Within MACE-MPA-0 (machine-learned potential), NbSi4C5 (P3m1) (remark: without LO-TO splitting) is found to have a highest zone-center phonon frequency of 833 cm-1.
Within PBEsol, BeZn3Te4 (P-4m2) (+2.4% biaxial strain parallel to (100)) (remark: without LO-TO splitting) is found to have a highest zone-center phonon frequency of 446 cm-1.